DFT results

PBEsol run on Y2C (R-3m), -3% biaxial strain in the (0001) plane, other dimensions held finished: bulk resistivity at room temperature = 40 uOhm cm [experiment: unstrained Y2C (R-3m): resistivity 446 μΩ cm (293 K)]